DFT results

Q: What does DFT-r2SCAN give for PtScGe (Pnma)?
A: The elastic constant (C44) is 70.4 GPa, the elastic constant (C55) is 56.1 GPa and the elastic constant (C66) is 34.7 GPa.

Q: What does r2SCAN+rVV10 give for La$_{2}$SbAs (R$\bar{3}$m)?
A: The elastic constant (C11) is 110 GPa, the elastic constant (C12) is 33.5 GPa, the elastic constant (C13) is 46.7 GPa, the elastic constant (C33) is 99.7 GPa, the elastic constant (C44) is 53.1 GPa and the elastic constant (C14) is 18.3 GPa.

Q: What does r2SCAN+rVV10 give for SbAs$_{2}$Se$_{6}$ (C2/c)?
A: The elastic constant (C11) is 86.9 GPa, the elastic constant (C12) is 19.9 GPa, the elastic constant (C13) is 19.8 GPa, the elastic constant (C22) is 47.1 GPa, the elastic constant (C23) is 18.2 GPa and the elastic constant (C33) is 41.8 GPa.

Task: estimate the DFT-r2SCAN result for L21-AlTiNi$_{2}$.
Answer: elastic constant (C11) 237 GPa, elastic constant (C12) 153 GPa and elastic constant (C44) 102 GPa

Task: estimate the r2SCAN+rVV10 result for TaTe$_{5}$ (Cmcm).
Answer: elastic constant (C11) 77.1 GPa, elastic constant (C13) 18.7 GPa, elastic constant (C22) 28.0 GPa, elastic constant (C23) 4.8 GPa and elastic constant (C33) 80.6 GPa

Q: What does DFT-r2SCAN give for TiY$_{2}$S$_{5}$ (Pnma)?
A: The elastic constant (C44) is 56.8 GPa, the elastic constant (C55) is 42.3 GPa and the elastic constant (C66) is 55.1 GPa.

Q: What does DFT-r2SCAN give for RhNi$_{2}$Sc$_{8}$ (C2/m)?
A: The elastic constant (C44) is 35.2 GPa, the elastic constant (C55) is 23.9 GPa, the elastic constant (C66) is 34.1 GPa, the elastic constant (C15) is -0.3 GPa, the elastic constant (C25) is 1.8 GPa and the elastic constant (C35) is -5.9 GPa.

Q: What does DFT-r2SCAN give for In$_{2}$Pt$_{3}$Pd$_{2}$ (C2/m)?
A: The elastic constant (C11) is 249 GPa, the elastic constant (C12) is 173 GPa, the elastic constant (C13) is 139 GPa, the elastic constant (C22) is 221 GPa, the elastic constant (C23) is 143 GPa and the elastic constant (C33) is 228 GPa.

Q: What does DFT-r2SCAN give for CuZr$_{6}$Se$_{2}$ (P$\bar{6}$2m)?
A: The elastic constant (C11) is 210 GPa, the elastic constant (C12) is 88.9 GPa, the elastic constant (C13) is 83.3 GPa, the elastic constant (C33) is 189 GPa and the elastic constant (C44) is 71.5 GPa.

Q: What does DFT-r2SCAN give for Ac$_{2}$CN$_{2}$S$_{2}$ (C2/m)?
A: The elastic constant (C46) is 0.2 GPa.

Q: What does r2SCAN+rVV10 give for AlYSr$_{2}$Te$_{5}$ (Cmc2$_{1}$)?
A: The elastic constant (C44) is 14.7 GPa, the elastic constant (C55) is 31.0 GPa and the elastic constant (C66) is 20.7 GPa.

Q: What does r2SCAN+rVV10 give for C$_{6}$H$_{12}$CaN$_{4}$O$_{9}$S$_{2}$ (P$\bar{1}$)?
A: The elastic constant (C45) is -1.0 GPa, the elastic constant (C46) is 0.0 GPa and the elastic constant (C56) is -0.1 GPa.